Simulation summary

Task: estimate the r²SCAN-L result for the orthorhombic Al2GaAg3(010) surface in Pmmn (17.5-Å-thick slab) (remark: doubtful: it includes the strain energy of another functional's geometry).
Answer: surface energy 0.86 J/m²

Q: What does HISS give for the tetragonal In4Rh5Nb(110) surface in P4/mmm (8.6-Å-thick slab) (remark: doubtful: it includes the strain energy of another functional's geometry)?
A: The surface energy is 1.60 J/m².

Q: What does r²SCAN+rVV10 give for the wurtzite-stannite CZGS(120) surface?
A: The surface energy is 0.50 J/m².

Q: What does r2SCAN give for the tetragonal AuMn2(001) surface in I4/mmm (outermost layer Mn, subsurface Au)?
A: The surface energy is 1.66 J/m².

Task: estimate the SevenNet-l3i5 (machine-learned potential) result for the tetragonal Ga5PAs4(100) surface in I-4m2 (6.0-Å-thick slab).
Answer: surface energy 0.62 J/m²

Task: estimate the r²SCAN+rVV10 result for the rhombohedral As10S12O12(11-20) surface in R-3m.
Answer: surface energy 0.14 J/m²

Q: What does r2SCAN give for the cubic NbRu2Si(110) surface in Fm-3m?
A: The surface energy is 1.42 J/m².

Task: estimate the r2SCAN result for the orthorhombic GaRhY(101) surface in Pnma.
Answer: surface energy 1.32 J/m²

Task: estimate the HSE06 result for the (11-20) surface of UCu2As2 in P-3m1 (4.0 Å film) (remark: doubtful: it includes the strain energy of another functional's geometry).
Answer: surface energy 0.84 J/m²

Task: estimate the r²SCAN+rVV10 result for the (10-12) surface of NaSnP in P63mc (remark: may be polar).
Answer: surface energy 0.76 J/m²

Task: estimate the r2SCAN result for the monoclinic TaSn2Pb4AsO13(10-1) surface in C2 (remark: perhaps lowered by a distortion).
Answer: surface energy 0.94 J/m²

Q: What does r2SCAN give for the (111) surface of fcc La in Fm-3m?
A: The surface energy is 0.73 J/m².

Task: estimate the r2SCAN result for the hexagonal dimolybdenum nitride(0001) surface in P63/mmc.
Answer: surface energy 2.55 J/m²

Task: estimate the r2SCAN result for the (0001) surface of CsTi2SbO6 in P-3.
Answer: surface energy 0.02 J/m²

Task: estimate the r2SCAN result for the cubic Re2TaTi(110) surface in Fm-3m.
Answer: surface energy 3.28 J/m²

Task: estimate the RPBE result for the monoclinic Sn4Bi2Se7(100) surface in C2/m.
Answer: surface energy 0.04 J/m²

Q: What does r²SCAN+rVV10 give for the triclinic GaIn3Zn4As4Te4(02-3) surface in P1?
A: The surface energy is 0.58 J/m².

Task: estimate the r2SCAN result for the cubic GaNi(210) surface in P213 (spin polarisation off).
Answer: surface energy 1.61 J/m²

Q: What does PBEsol give for the monoclinic molybdenum diarsenide(010) surface in C2/m (8.2-Å-thick slab)?
A: The surface energy is 1.63 J/m².

Task: estimate the r²SCAN+rVV10 result for the orthorhombic HgLuCsTe3(130) surface in Cmcm.
Answer: surface energy 0.36 J/m²

Task: estimate the r²SCAN+U result for the (101) surface of ZnNi4O5 in C2/m (ending in ZnNi4O5 over ZnNi4O5).
Answer: surface energy 1.07 J/m²

Q: What does r2SCAN give for the tetragonal Zn3MgO4(112) surface in I-42m?
A: The surface energy is 1.55 J/m².

Task: estimate the r2SCAN result for the monoclinic Cs2TeO2F4(010) surface in C2/m (6.3-Å-thick slab).
Answer: surface energy 0.25 J/m²

Q: What does r²SCAN+rVV10 give for the (001) surface of AgSbSe in P-1?
A: The surface energy is 0.45 J/m².